DFT results

Crystal, Symmetry, System, Method, Remark, Surface electron affinity χ [eV]
DyPtSb(311) surface, "F-43m, cubic", "outermost layer Pt, subsurface Sb, from the bulk band edges", HSE06, 4f levels left out, 3.71
RbMgCrF6, P312, "(11-20) surface, 10.5 Å film", r²SCAN+rVV10, -, 4.21
Rb2In3(110) surface, "I4/mmm, tetragonal", "outermost layer Rb, subsurface In, from the bulk band edges", HSE06, -, 1.83
kalsilite KAlSiO4(11-20) surface, "P31c, trigonal", "outermost layer O, subsurface KAlSiO, from the bulk band edges", r2SCAN, -, 2.82
BaPt2S3(100) surface, "P4_12_12, tetragonal", "outermost layer Pt, subsurface S, from the bulk band edges", HSE06, -, 2.85
MgCd2O3, Cmc21, "(100) surface, ending in Cd over O, from the bulk band edges", HSE06, -, 4.44
K2CaSn2S4(010) surface, "C2/m, monoclinic", thickness t = 8.1 Å, N12-SX, -, 2.69
BaAl4O7(100) surface, "Pnma, orthorhombic", "outermost layer 2 O, subsurface BaAl2O, from the bulk band edges", HSE06, -, 3.32